DFT results

With r2SCAN, we obtain for SrCa3Au (Pm-3m) a DOS at E_F with SOC of 0.61 per eV per atom. Calculations on LaNi2Bi2 (P4/nmm) with r2SCAN yield a DOS at E_F with SOC of 0.45 per eV per atom. With r2SCAN, we obtain for In6GaSn5 (Immm) a DOS at E_F with SOC of 0.40 per eV per atom. Calculations on TiCoIrAl (F-43m) with r2SCAN yield a DOS at E_F with SOC of 0.28 per eV per atom and a binding energy per atom relative to free atoms (SOC included) of 5.71 eV/atom. With r2SCAN, we obtain for La2AcHg (P4/mmm) a DOS at E_F with SOC of 1.25 per eV per atom. Calculations on Ti3CrIr2 (P4/mmm) with r2SCAN yield a DOS at E_F with SOC of 0.55 per eV per atom and a binding energy per atom relative to free atoms (SOC included) of 5.70 eV/atom. Calculations on Y12Rh6Sn (Im-3) with r2SCAN yield a DOS at E_F with SOC of 0.13 per eV per atom. With r2SCAN, we obtain for Nb6ZnSn (Cmmm) a DOS at E_F with SOC of 0.63 per eV per atom. Calculations on Y4Ni2InSn4 (C2/m) with r2SCAN yield a DOS at E_F with SOC of 0.39 per eV per atom. With r2SCAN, we obtain for Ir2Ga3 (P-3m1) a DOS at E_F with SOC of 0.55 per eV per atom. With r2SCAN+rVV10, we obtain for BiTaTe2 (P1) a DOS at E_F with SOC of 0.30 per eV per atom. With r2SCAN, we obtain for Sr3Ir3Si2 (Pnma) a DOS at E_F with SOC of 0.44 per eV per atom. With r2SCAN, we obtain for Ba2AgIn4Sn3 (P-4m2) a DOS at E_F with SOC of 0.37 per eV per atom. With r2SCAN, we obtain for Sr2NiPtN (P4/mmm) a DOS at E_F with SOC of 0.34 per eV per atom. With r2SCAN, we obtain for HfCu2P2 (P-3m1) a DOS at E_F with SOC of 0.10 per eV per atom and a binding energy per atom relative to free atoms (SOC included) of 4.83 eV/atom. With r2SCAN, we obtain for Hf3PdAu2Al3 (P-62m) a DOS at E_F with SOC of 0.29 per eV per atom. Calculations on HfNbSe4 (P2/m) with r2SCAN+rVV10 yield a DOS at E_F with SOC of 0.39 per eV per atom. With r2SCAN, we obtain for CePtCd (P-62m) a DOS at E_F with SOC of 1.10 per eV per atom. With r2SCAN, we obtain for Li2Mg3Ir2Al (P-4m2) a DOS at E_F with SOC of 0.29 per eV per atom and a binding energy per atom relative to free atoms (SOC included) of 3.54 eV/atom. Calculations on Pt4InP (P4/mmm) with r2SCAN yield a DOS at E_F with SOC of 0.30 per eV per atom. With r2SCAN, we obtain for LaPtZn3 (Cmcm) a DOS at E_F with SOC of 0.35 per eV per atom and a binding energy per atom relative to free atoms (SOC included) of 3.32 eV/atom. With r2SCAN, we obtain for Mg7Bi (Fm-3m) a DOS at E_F with SOC of 0.40 per eV per atom. Calculations on Cu3Sn (P6_3/mmc) with r2SCAN yield a DOS at E_F with SOC of 0.25 per eV per atom. With r2SCAN, we obtain for ZrRhIrGa (I-4m2) a DOS at E_F with SOC of 0.24 per eV per atom. With r2SCAN, we obtain for Sc2Au8Ga (Immm) a DOS at E_F with SOC of 0.27 per eV per atom. Calculations on VCrPt3 (C2/c) with r2SCAN yield a DOS at E_F with SOC of 0.73 per eV per atom and a binding energy per atom relative to free atoms (SOC included) of 5.20 eV/atom. With r2SCAN, we obtain for Pd2Sb (Cmc21) a DOS at E_F with SOC of 0.24 per eV per atom. With r2SCAN, we obtain for La2Pt4Zn3In (P-4m2) a DOS at E_F with SOC of 0.50 per eV per atom. With r2SCAN, we obtain for In5Bi (R32) a DOS at E_F with SOC of 0.48 per eV per atom. Calculations on Ni8InSn2 (Immm) with r2SCAN yield a DOS at E_F with SOC of 0.73 per eV per atom. Calculations on SrLaIr (P3m1) with r2SCAN+rVV10 yield a DOS at E_F with SOC of 0.47 per eV per atom. With r2SCAN, we obtain for Mg3Ir2Si3 (Pnma) a DOS at E_F with SOC of 0.25 per eV per atom and a binding energy per atom relative to free atoms (SOC included) of 4.51 eV/atom.